First-principles data

hybrid DFT (HSE06) gives γ′-AlNi3 (Pm-3m) a conventional cell volume (Z = 1) of 44.44 Å³.

HSE06+D3 gives InSeO5H (P212121) a cell volume V of 392.0 Å³ and a number of atoms in the cell of 32.

LAK predicts that U2Nb (P6/mmm) has a cell volume (3 atoms) of 60.19 Å³.

DFT (PBEsol) predicts that MnPt6Co4Fe (Pmm2) has a volume of the unit cell of 158.6 Å³ and a number of formula units Z of 1.

r2SCAN+rVV10 gives Ga2ZrI6 (R-3) a volume of the conventional unit cell (hexagonal axes) of 1022 Å³, a number of formula units Z of 3 and a volume per atom of 37.85 Å³.

MACE-MPA-0 (machine-learned potential) gives ordered K0.5Li0.5HSe (P-4m2) a unit-cell volume of 146.4 Å³ and a number of atoms in the cell of 6.

DFT (r2SCAN) predicts that Na3AgSe2 (R-3c) has a unit-cell volume (hexagonal axes, Z = 6) of 931.3 Å³.

DFT (r2SCAN) gives AlGa3PAs3 (Pmm2) a conventional cell volume of 177.2 Å³, a number of formula units Z of 1 and a volume per atom of 22.15 Å³.

PBEsol0 gives Ga4GeSb2Se (I-42m) a unit cell volume of 409.0 Å³ and a number of formula units Z of 2.

r2SCAN+SOC gives GaWF6 (F-43m) a conventional cell volume of 582.3 Å³, a number of formula units Z of 4 and a volume per atom of 18.20 Å³.

DFT (r2SCAN) predicts that Pd2Mo (R-3m) has a cell volume V (hexagonal axes) of 136.0 Å³, a number of atoms in the cell of 9 and a volume per atom of 15.11 Å³.

DFT (r2SCAN) predicts that Sn2ZnPdBa (P4/nmm) has a cell volume of 249.7 Å³ and a number of formula units Z of 2.